Q: What does a dielectric-dependent hybrid+SOC give for AgNbO3/AgTa0.75Nb0.25O3 on PbGeO3(001)?
A: The hole barrier from the first layer into the second is 0.162 eV, the calculated first layer's gap is 1.984 eV and the calculated second layer's gap is 2.668 eV.

Q: What does HSE06+SOC give for GaSb/MgS0.25Te0.75 on GaSb(110)?
A: The hole barrier from the first layer into the second is 1.595 eV, the calculated first layer's gap is 0.593 eV and the calculated second layer's gap is 2.782 eV.